First-principles data

Task: estimate the a learned potential, harmonic, at constant volume, without any electrons' part, on a structure that the potential relaxed and DFT didn't result for TiTa2Co9 (P-3m1).
Answer: harmonic heat capacity at 298 K by a learned potential 275 J/(mol K)

Task: estimate the PET-MAD, harmonic, at constant volume, on a structure that the potential relaxed and DFT didn't result for monoclinic Ga₂MgGeO₆ (P2/c).
Answer: harmonic heat capacity at 298 K by a learned potential 181 J/(mol K)

Q: What does PET-MAD, harmonic, at constant volume, on a structure that the potential relaxed and DFT didn't give for tetragonal Al₃SrB (P4mm)?
A: The harmonic heat capacity at 298 K by a learned potential is 104.0 J/(mol K).

Task: estimate the PET-OMat, harmonic, at constant volume, on a structure that the potential relaxed and DFT didn't result for Nd2PdPb (P21/c).
Answer: harmonic heat capacity at 298 K by a learned potential 98.4 J/(mol K)